| crystal | space group | system | functional | remark | result |
|---|---|---|---|---|---|
| Ni<sub>4</sub>Co<sub>2</sub>AuIn<sub>3</sub> | #6 | (001) plane strained biaxially by +1.5% | LDA | - | calculated band gap E<sub>g</sub> 0.00 eV |
| Zr6AuC4 | Cmcm | - | r2SCAN | - | interband contribution to ε<sub>2</sub> at 0.5 eV 54; interband contribution to ε<sub>2</sub> at 0.75 eV 42; interband contribution to ε<sub>2</sub> at 1 eV 32; interband contribution to ε<sub>2</sub> at 1.25 eV 25; interband contribution to ε<sub>2</sub> at 1.5 eV 15; interband contribution to ε<sub>2</sub> at 2 eV 13 |
| ferruccite (NaBF4) | Cmcm | holes | r2SCAN+SOC | The holes are so heavy that they may hop rather than move in bands, which the calculation assumes | absolute Seebeck coefficient S(T = 600 K) at doping level N = 1e+18 cm⁻³ 896 μV/K; absolute Seebeck coefficient S(T = 600 K) at doping level N = 1e+19 cm⁻³ 697 μV/K; absolute Seebeck coefficient S(T = 600 K) at doping level N = 1e+20 cm⁻³ 499 μV/K; absolute Seebeck coefficient S(T = 600 K) at doping level N = 1e+21 cm⁻³ 301 μV/K |
| Rh3Al2B2 | Cmmm | - | r2SCAN | - | cell volume per atom 11.4 Å3/atom |
| CsFeO<sub>2</sub> | #198 | - | HSE06 | - | cell volume per atom 18.9 Å3/atom |
| Na<sub>2</sub>TlRhCl<sub>6</sub> | #146 | - | r2SCAN+rVV10 | - | cell volume per atom 25.0 Å3/atom |
| ilmenite-type LiAsO<sub>3</sub> | - | - | r2SCAN shifted to the HSE06 gap | - | refractive index at 589 nm (E ⊥ c) 1.86; refractive index at 589 nm for light polarized along c 1.78 |
| HfWMn2 | Fm-3m | - | r2SCAN | - | absorption cross section per particle volume (C<sub>abs</sub>/V) for a small sphere immersed in water, 400 to 700 nm 6.6 μm²/μm³; absorption cross section per particle volume (C<sub>abs</sub>/V) for a small sphere immersed in water, 700 to 1350 nm 2.3 μm²/μm³ |